Computed values

- Zr3InN2 (No. 194): PBEsol unit cell volume (12 atoms) 183.1 Å³
- Cs3CuU4V4O24 (No. 1): r2SCAN unit cell volume (36 atoms) 628.2 Å³
- TiSe5 (No. 11): r2SCAN+D4 cell volume 344.5 Å³, number of formula units Z 2
- NaSr2InI4Br2 (No. 1): PBEsol volume of the unit cell (10 atoms) 406.9 Å³
- GdInPb (No. 194): PET-OMat-S (machine-learned potential) unit cell volume 170.8 Å³, number of atoms in the cell 6
- ScBiSbInO6 (R3): PBEsol cell volume (hexagonal axes, 30 atoms) 425.1 Å³
- RbAs4O6I (No. 191): r2SCAN+rVV10 unit cell volume 222.7 Å³, number of formula units Z 1
- In4ScAl3N8 (No. 8): PBE unit cell volume 437.5 Å³, number of formula units Z 2